First-principles data

compound & space group & method & result \\
\hline
Ce$_2$Rh$_3$Si$_5$ & Ibam & r2SCAN & Ce 5d PDOS per atom integrated over occupied states 2.5; barycentre of the filled part of the Ce 5d band referenced to the Fermi energy -2.93 eV; Ce 4f PDOS per atom integrated over occupied states 1.1; barycentre of the filled part of the Ce 4f band referenced to the Fermi energy -0.55 eV; Rh 4d PDOS per atom integrated over occupied states 8.3; barycentre of the filled part of the Rh 4d band referenced to the Fermi energy -3.29 eV \\
Ag$_4$Au$_5$Zn & P4/mmm & r2SCAN & Ag 4d PDOS per atom integrated over occupied states 9.9; barycentre of the filled part of the Ag 4d band referenced to the Fermi energy -4.63 eV; Au 5d PDOS per atom integrated over occupied states 9.8; barycentre of the filled part of the Au 5d band referenced to the Fermi energy -4.54 eV; Zn 3d PDOS per atom integrated over occupied states 10; barycentre of the filled part of the Zn 3d band referenced to the Fermi energy -7.99 eV \\
Ba$_{16}$Pt$_3$Au$_5$ & Cm & r2SCAN & Ba 5p PDOS per atom integrated over occupied states 6.0; barycentre of the filled part of the Ba 5p band referenced to the Fermi energy -14.49 eV; Pt 5d PDOS per atom integrated over occupied states 9.5; barycentre of the filled part of the Pt 5d band referenced to the Fermi energy -3.06 eV; Au 5d PDOS per atom integrated over occupied states 9.8; barycentre of the filled part of the Au 5d band referenced to the Fermi energy -4.89 eV \\
AmPd$_2$Au$_3$ & P6/mmm & r2SCAN & Au 5d PDOS per atom integrated over occupied states 9.7; barycentre of the filled part of the Au 5d band referenced to the Fermi energy -4.49 eV \\
C$_{10}$H$_8$Cl$_2$N$_2$S$_2$Si & P$\bar{1}$ & r2SCAN+rVV10 & N 2p PDOS per atom integrated over occupied states 3.5; occupied N 2p band centre relative to the VBM -5.81 eV; H 1s PDOS per atom integrated over occupied states 0.7; occupied H 1s band centre relative to the VBM -6.22 eV; Si 3p PDOS per atom integrated over occupied states 1.4; occupied Si 3p band centre relative to the VBM -4.88 eV \\
L12-ordered Mn$_3$Ir & - & r2SCAN & Mn 3d PDOS per atom integrated over occupied states 5.6; barycentre of the filled part of the Mn 3d band referenced to the Fermi energy -3.26 eV; Ir 5d PDOS per atom integrated over occupied states 8.2; barycentre of the filled part of the Ir 5d band referenced to the Fermi energy -3.11 eV \\
TlPbFeBr$_5$ & C2/c & r2SCAN+U+rVV10 & Fe 3d PDOS per atom integrated over occupied states 6.2; occupied Fe 3d band centre relative to the VBM -3.82 eV; Br 4p PDOS per atom integrated over occupied states 5.5; occupied Br 4p band centre relative to the VBM -1.99 eV \\
RbCuCrTe$_2$S & P2$_1$/m & r2SCAN+rVV10 & Te 5s PDOS per atom integrated over occupied states 1.8; barycentre of the filled part of the Te 5s band referenced to the Fermi energy -10.98 eV; Te 5p PDOS per atom integrated over occupied states 4.7; barycentre of the filled part of the Te 5p band referenced to the Fermi energy -2.44 eV; S 3p PDOS per atom integrated over occupied states 4.8; barycentre of the filled part of the S 3p band referenced to the Fermi energy -3.13 eV \\
CoPdF$_6$ & R$\bar{3}$ & r2SCAN+U & Co 3d PDOS per atom integrated over occupied states 7.0; occupied Co 3d band centre relative to the VBM -2.35 eV; Pd 4d PDOS per atom integrated over occupied states 7.6; occupied Pd 4d band centre relative to the VBM -3.92 eV; F 2p PDOS per atom integrated over occupied states 5.6; occupied F 2p band centre relative to the VBM -3.70 eV \\
Li$_5$NAt$_2$ & Immm & r2SCAN & N 2p PDOS per atom integrated over occupied states 5.0; occupied N 2p band centre relative to the VBM -0.25 eV; At 6p PDOS per atom integrated over occupied states 5.6; occupied At 6p band centre relative to the VBM -2.52 eV \\
K$_2$ZnSnSe$_4$ & I$\bar{4}$2m & r2SCAN+rVV10 & Sn 5p PDOS per atom integrated over occupied states 2.1; Se 4p PDOS per atom integrated over occupied states 4.9; occupied Se 4p band centre relative to the VBM -1.65 eV \\
C$_8$H$_8$Cl$_2$O$_4$S & P$\bar{1}$ & r2SCAN+rVV10 & S 3p PDOS per atom integrated over occupied states 4.0; occupied S 3p band centre relative to the VBM -1.87 eV; Cl 3p PDOS per atom integrated over occupied states 5.1; occupied Cl 3p band centre relative to the VBM -2.86 eV \\
La$_2$Ir$_4$ZnSn$_3$ & P$\bar{4}$m2 & r2SCAN & La 5d PDOS per atom integrated over occupied states 2.1; barycentre of the filled part of the La 5d band referenced to the Fermi energy -2.69 eV; La 4f PDOS per atom integrated over occupied states 0.2; barycentre of the filled part of the La 4f band referenced to the Fermi energy -1.80 eV; Ir 5d PDOS per atom integrated over occupied states 8.2; barycentre of the filled part of the Ir 5d band referenced to the Fermi energy -2.54 eV \\
HfZrSi & P-62m & r2SCAN & Hf 5d PDOS per atom integrated over occupied states 3.1; barycentre of the filled part of the Hf 5d band referenced to the Fermi energy -1.79 eV; Zr 4d PDOS per atom integrated over occupied states 3.1; barycentre of the filled part of the Zr 4d band referenced to the Fermi energy -1.49 eV; Si 3p PDOS per atom integrated over occupied states 3.0; barycentre of the filled part of the Si 3p band referenced to the Fermi energy -2.72 eV \\
ScTaNi2Sn2 & Pmn21 & r2SCAN & Sn 5s PDOS per atom integrated over occupied states 1.4; occupied Sn 5s band centre relative to the VBM -7.88 eV; Sn 5p PDOS per atom integrated over occupied states 3.2; occupied Sn 5p band centre relative to the VBM -2.79 eV \\
C$_{16}$H$_{11}$NO$_3$ & P$\bar{1}$ & r2SCAN+rVV10 & C 2p PDOS per atom integrated over occupied states 2.7; occupied C 2p band centre relative to the VBM -5.48 eV; H 1s PDOS per atom integrated over occupied states 0.6; occupied H 1s band centre relative to the VBM -6.63 eV; O 2p PDOS per atom integrated over occupied states 4.6; occupied O 2p band centre relative to the VBM -4.37 eV \\
Y$_2$SnSi & P2$_1$/m & r2SCAN & Si 3p PDOS per atom integrated over occupied states 3.0; barycentre of the filled part of the Si 3p band referenced to the Fermi energy -2.68 eV \\
BaGa$_{12}$O$_{19}$ & P6$_3$mc & r2SCAN & Ba 5p PDOS per atom integrated over occupied states 5.9; occupied Ba 5p band centre relative to the VBM -9.68 eV; Ga 4s PDOS per atom integrated over occupied states 0.5; occupied Ga 4s band centre relative to the VBM -5.72 eV; Ga 4p PDOS per atom integrated over occupied states 0.7; occupied Ga 4p band centre relative to the VBM -3.59 eV \\
Hf$_2$Fe$_2$CoRhAl$_2$ & P$\bar{4}$m2 & r2SCAN & Rh 4d PDOS per atom integrated over occupied states 8.3; occupied Rh 4d band centre relative to the VBM -3.44 eV; Al 3p PDOS per atom integrated over occupied states 2.4; occupied Al 3p band centre relative to the VBM -3.34 eV \\
La$_2$NiSiN & P2$_1$/m & r2SCAN & La 5d PDOS per atom integrated over occupied states 1.8; barycentre of the filled part of the La 5d band referenced to the Fermi energy -2.21 eV; La 4f PDOS per atom integrated over occupied states 0.2; barycentre of the filled part of the La 4f band referenced to the Fermi energy -1.77 eV; Ni 3d PDOS per atom integrated over occupied states 8.7; barycentre of the filled part of the Ni 3d band referenced to the Fermi energy -1.97 eV \\
YPt8Ag3 & R3m & r2SCAN & Y 4d PDOS per atom integrated over occupied states 2.0; barycentre of the filled part of the Y 4d band referenced to the Fermi energy -3.39 eV; Pt 5d PDOS per atom integrated over occupied states 9.0; barycentre of the filled part of the Pt 5d band referenced to the Fermi energy -3.31 eV; Ag 4d PDOS per atom integrated over occupied states 9.9; barycentre of the filled part of the Ag 4d band referenced to the Fermi energy -4.15 eV \\
Rb$_2$UTaS$_6$ & R$\bar{3}$m & r2SCAN+rVV10 & S 3p PDOS per atom integrated over occupied states 4.6; occupied S 3p band centre relative to the VBM -2.35 eV \\
Pt$_4$B & P4/nmm & r2SCAN & Pt 5d PDOS per atom integrated over occupied states 8.9; barycentre of the filled part of the Pt 5d band referenced to the Fermi energy -3.64 eV; B 2p PDOS per atom integrated over occupied states 2.5; barycentre of the filled part of the B 2p band referenced to the Fermi energy -5.45 eV \\
Sr$_2$In$_4$Ga$_3$Al & P$\bar{4}$m2 & r2SCAN & Ga 4p PDOS per atom integrated over occupied states 2.4; barycentre of the filled part of the Ga 4p band referenced to the Fermi energy -3.13 eV; Al 3p PDOS per atom integrated over occupied states 2.1; barycentre of the filled part of the Al 3p band referenced to the Fermi energy -3.31 eV \\